r2SCAN+rVV10 with HSE06 band edges run on I4/mmm OsAl₂(001)/Fm-3m BaS(100) stack, fit 2 finished: valence offset (film less substrate) = 2.07 eV, conduction offset (film less substrate) = 0.0364 eV
r2SCAN+rVV10 with HSE06 band edges run on P6₃mc CdS(11-20)/C2/c Ta₂O₅(111) stack finished: valence offset (film less substrate) = 1.42 eV, conduction offset (film less substrate) = -1.07 eV